Simulation summary

When cubic ceric oxide is calculated with DFT-PBE, the cell volume V (12 atoms) is 163.7 Å³. When ZrPt2Ga [P63/mmc] is calculated with optB88-vdW, the cell volume V (8 atoms) is 140.6 Å³. When Ag2S [Cmce] is calculated with DFT-PBEsol, the cell volume V is 212.7 Å³ and the number of formula units Z is 4. We ran PET-MAD-S 1.6 (machine-learned potential) on SrPbW2O8 [I-4] and found that its cell volume V is 355.6 Å³ and its number of atoms in the cell is 24. When aluminium orthovanadate (AlVO4) [Cmcm] is calculated with PET-OMAD-S (machine-learned potential), the cell volume V is 258.7 Å³ and the number of formula units Z is 4. When rock-salt lead monoselenide [Fm-3m] is calculated with DFT (LDA), the cell volume V is 219.6 Å³ and the number of atoms in the cell is 8. When Ba2ThCu2Se5 [C2/m] is calculated with DFT-PBEsol, the cell volume V is 510.8 Å³ and the number of formula units Z is 2. When Lu3HfZn2Al6 [R3m] is calculated with PET-OMat-S (machine-learned potential), the cell volume V (hexagonal axes) is 666.9 Å³, the number of formula units Z is 3 and the volume per atom is 18.53 Å³. When UTaC2 [R-3m] is calculated with r2SCAN+rVV10, the cell volume V (hexagonal axes, Z = 3) is 154.0 Å³ and the volume per atom is 12.83 Å³. When manganese monophosphide (MnP) [Pnma] is calculated with SevenNet-l3i5 (machine-learned potential), the cell volume V is 95.57 Å³ and the number of formula units Z is 4. We ran PET-OMAD-S (machine-learned potential) on AlB2SbAs2 [Cm] (remark: doubtful: it relaxed to a cell whose proportions differ from the given one's by over 8%) and found that its cell volume V is 211.7 Å³ and its number of atoms in the cell is 12. We ran DFT-HSE06 on Ba2Sr2SnTe5 [C2] and found that its cell volume V (Z = 2) is 789.4 Å³.